Simulation summary

Within DFT (r2SCAN), trigonal NiPt3 in P-3m1 is found to have a unit-cell volume (24 atoms) of 346.6 Å³.
Within HSE06+D3(BJ), orthorhombic CTe2 (carbon ditelluride) in Ibam is found to have a unit-cell volume (12 atoms) of 357.6 Å³.
Within r2SCAN+rVV10+SOC, orthorhombic TeSe3O8 in Ama2 is found to have a unit-cell volume (48 atoms) of 712.8 Å³.
Within DFT (PBEsol), cubic BaPt4Al in F-43m is found to have a unit-cell volume (Z = 4) of 448.7 Å³.
Within DFT (PBEsol), LaYO3 in R-3 is found to have a unit-cell volume (hexagonal axes) of 469.6 Å³ and a number of formula units Z of 6.
HfTaN3 in Ibca was studied in DFT (r2SCAN), where its unit-cell volume (Z = 16) equals 969.6 Å³ and its volume per atom equals 12.12 Å³.
Within DFT (PBEsol), M-fergusonite praseodymium niobate is found to have a unit-cell volume (Z = 4) of 320.9 Å³.
hexagonal Co2Al in P63/mmc was studied in DFT (PBEsol), where its unit-cell volume equals 67.34 Å³ and its number of formula units Z equals 2.